Formula & Space group & Theory & Result \\
\hline
Pb$_2$Sn$_3$HgSe$_6$ & Cm & vdW-DF2 & unit cell volume (Z = 2) 782.4 Å³; volume per atom 32.60 Å³ \\
Cu$_2$Au & Pnma & r²SCAN & unit-cell volume 163.0 Å³; number of formula units Z 4; volume per atom 13.58 Å³ \\
InGaB$_2$N$_4$ & Amm2 & GGA-PBEsol & unit-cell volume 147.1 Å³; number of formula units Z 2; volume per atom 9.192 Å³ \\
La$_4$Ti$_3$O$_{12}$ & R$\bar{3}$ & SevenNet-l3i5 (machine-learned potential) & unit-cell volume (hexagonal axes, Z = 3) 716.9 Å³ \\
Mn$_2$WO$_5$ & P2$_1$/c & r2SCAN+U & volume of the unit cell 419.8 Å³; number of atoms in the cell 32 \\
ErAgS2 & I41md & PET-OMat-S (machine-learned potential) & unit cell volume 349.4 Å³; number of formula units Z 4 \\
Ca$_2$AuP & R3m & r²SCAN & conventional cell volume (hexagonal axes) 323.7 Å³; number of atoms in the cell 12 \\
K3PmTb2Te6 & C2/m & r2SCAN+rVV10 & cell volume (Z = 2) 852.0 Å³; volume per atom 35.50 Å³ \\